DFT results

With r2SCAN+U, we obtain for barium bismuth copper oxide (Ba4Bi3CuO12) (I4/mmm, No. 139) a field gradient Vzz (Ba) of -4.61 ×10²¹ V/m², a field gradient's asymmetry (Ba) of 0.08, a quadrupole coupling size (Ba) of 26.3 MHz, a highest NQR line (Ba) of 13.2 MHz, a field gradient Vzz (Cu) of 17.8 ×10²¹ V/m² and a field gradient's asymmetry (Cu) of 0.00.
Calculations on Ta4Mn3Co intermetallic (Pmmm, No. 47) with r2SCAN meta-GGA yield a nearest neighbours (Ta–Mn) of 2.63 Å and a nearest neighbours (Ta–Co) of 2.64 Å.
With r2SCAN meta-GGA, we obtain for La2HTe2F (P-6m2, No. 187) a mean electron mass of 0.42 electron masses.
Calculations on Ca2Pt3AuGa4 intermetallic (P-4m2, No. 115) with r2SCAN meta-GGA yield a reflectance (450 nm) of 62 %, a reflectance (550 nm) of 63 %, a reflectance (633 nm) of 70 % and a reflectance (650 nm) of 71 %.
With r2SCAN meta-GGA, we obtain for Pd2SnBi intermetallic (Pmmn, No. 59) a width of hyperbolic range of 0.00 eV and a mean interband ε2 from 800 to 2500 nm of 53.
Calculations on calcium bismuth selenide (Ca2Bi2Se5) (P-3m1, No. 164) with r2SCAN+rVV10 yield a bulk over shear modulus of 1.59, a longitudinal sound speed of 3.45 km/s, a transverse sound speed of 2.02 km/s, a mean sound speed of 2.24 km/s, a Debye temperature of 220 K and a minimum lattice thermal conductivity of 0.45 W/(m K).
Calculations on Cl substituting for O in amorphous zirconium-silicon-oxygen (16.7 at.% Zr, 16.7 at.% Si and 66.7 at.% O) with HSE06 hybrid DFT (remark: this method failed its lab check; a learned potential made the glass; the carrier often lies away from the defect) yield a standard deviation over sites of the transition level above valence band (+1/-1) of 0.38 eV.
Calculations on lithium strontium uranium chloride (Li2SrUCl8) (Cmmm, No. 65) with r2SCAN+U yield a magnetisation of 0.070 T.